trigonal La₂O₃ (0001)/WN (101̄0) stack by r2SCAN+rVV10 (remark: an idealized interface; this method failed its lab check) => clamped-ion interfacial 1/C 2.4 m²/F, EOT adder in the frozen-ion approximation 0.8 Å
P-1 HfZrO4(001) on Fm-3m Ni(110) by r2SCAN+rVV10 (remark: an idealized interface; this method failed its lab check) => clamped-ion interfacial 1/C 0.1 m²/F, EOT adder in the frozen-ion approximation 0.0 Å
YScO₃ (001)/Nb (110) stack by r2SCAN+rVV10 (remark: carriers leaked into the film; an idealized interface; this method failed its lab check) => clamped-ion interfacial 1/C -2.4 m²/F, EOT adder in the frozen-ion approximation -0.8 Å
Pmc21 AlGaN2(010) on Fm-3m HfN(100) by r2SCAN+rVV10 (remark: an idealized interface; this method failed its lab check) => clamped-ion interfacial 1/C -0.6 m²/F, EOT adder in the frozen-ion approximation -0.2 Å
cubic C (100)/Ru (101̄1) stack by r2SCAN+rVV10 (remark: carriers leaked into the film; an idealized interface; this method failed its lab check) => clamped-ion interfacial 1/C -2.2 m²/F, EOT adder in the frozen-ion approximation -0.8 Å